Simulation summary

Compound  Space group  Case  Functional  Remark  Result
enargite-type Cu₃SbS₄  -  N dopant on a S site, 2a site (0, 0.83, 0.11), most favorable growth conditions for the defect  r²SCAN with HSE06 band edges  further charges may be stable  defect formation energy at mid-gap 3.42 eV
Fr₃Ru₂O₈  R3̄m  -  HSE06  -  computed energy gap 0.00 eV
La₂Ni₃ZnAs₄  P4̄m2  -  r2SCAN  -  bulk resistivity times mean free path along the axis where the product is largest 33.2 ×10⁻¹⁶ Ω m²
ScHBrCl  P6̄m2  -  r²SCAN with spin–orbit coupling  -  spin splitting ΔEVB 3 meV; spin splitting ΔCB 0.00 meV
quadruple perovskite TmCu₃Fe₄O₁₂  Im3̄  -  r²SCAN+U  -  (Vxx − Vyy)/Vzz at the Fe site 0.00; principal EFG component Vzz at the O site 8.27 ×10²¹ V/m²; (Vxx − Vyy)/Vzz at the O site 0.93; magnitude of the O quadrupole coupling constant 5.12 MHz; highest O NQR frequency 1.37 MHz
La₄Au₂O₉  Pbcn  -  r2SCAN  -  average electron effective mass 2.70 m₀
Mg₂ZrRu₄Ge  P4/mmm  -  MACE-MPA-0 (machine-learned potential)  -  polycrystalline shear modulus in the Voigt-Reuss-Hill approximation 63.34 GPa; E_Hill 167.5 GPa; single-crystal elastic constant C11 222.7 GPa; single-crystal elastic constant C12 122.6 GPa; single-crystal elastic constant C13 110.8 GPa; single-crystal elastic constant C33 282.5 GPa
Ga₅N₄As  Imm2  -  PET-OMat-S (machine-learned potential)  -  lowest optical-branch frequency at the BZ center (negative for an imaginary mode) 92.25 cm-1
CaZrN₂  R3̄m  -  r2SCAN  -  enthalpy of formation -1.77 eV/atom
CsLiPbBr₄  P2₁/m  -  r²SCAN+rVV10  -  mean Bader charge on cesium atoms 0.86 e; mean Bader charge on lithium atoms 0.88 e; mean Bader charge on lead atoms 1.23 e; mean Bader charge on bromine atoms -0.74 e
Pb₂Se₅  P1  -  HSE06 with spin–orbit coupling  -  Seebeck coefficient S (undoped, DOS scattering, 300 K) -40 μV K⁻¹; Seebeck coefficient S (undoped, DOS scattering, 600 K) -31 μV K⁻¹; Seebeck coefficient S (undoped, DOS scattering, 900 K) -108 μV K⁻¹
Rb₂CeCl₈  C2/m  -  r²SCAN+rVV10  -  principal EFG component Vzz at the Rb site -3.51 ×10²¹ V/m²; (Vxx − Vyy)/Vzz at the Rb site 0.59; magnitude of the Rb quadrupole coupling constant 11.3 MHz; highest Rb NQR frequency 5.99 MHz; principal EFG component Vzz at the Ce site 7.02 ×10²¹ V/m²; (Vxx − Vyy)/Vzz at the Ce site 0.52
Nb₂Pt₃  P3m1  under 12 GPa  PET-OMat-S (machine-learned potential)  -  cell volume per atom 15.8 Å3/atom
LaNi₉Si₄  I4/mcm  -  r2SCAN  -  K0 193 GPa
Zn3SeTe2  Pmm2  -  PBEsol  -  cell volume per atom 26.0 Å3/atom
Ba₂Pd(AsO₄)₂  C2/m  -  HSE06  -  computed energy gap 3.69 eV